At the r²SCAN+rVV10 level, BeGa2SnP4 [I-4] shows a volume of the unit cell of 318.9 Å³, a number of formula units Z of 2 and a volume per atom of 19.93 Å³.
According to r²SCAN+U, TiAl2CoO6 [No. 166] has a volume of the unit cell (hexagonal axes) of 334.2 Å³ and a number of atoms in the cell of 30.
At the DFT (r2SCAN) level, PtLuSi [No. 189] shows a volume of the unit cell of 155.6 Å³, a number of atoms in the cell of 9 and a volume per atom of 17.29 Å³.
At the PET-MAD-S 1.6 (machine-learned potential) level, La6Sb2AsTe3 [No. 12] shows a volume of the unit cell of 807.4 Å³ and a number of atoms in the cell of 24.
According to DFT (r2SCAN), FeMnB2 [No. 26] has a volume of the unit cell (Z = 2) of 66.48 Å³ and a volume per atom of 8.310 Å³.
At the DFT (r2SCAN) level, hexagonal ZrO shows a volume of the unit cell of 77.22 Å³ and a number of atoms in the cell of 6.
At the WC level, Sn2CuAg [No. 58] shows a volume of the unit cell of 167.6 Å³ and a number of formula units Z of 2.
According to DFT (r2SCAN), ZrCaP2 [No. 141] has a volume of the unit cell (16 atoms) of 336.6 Å³.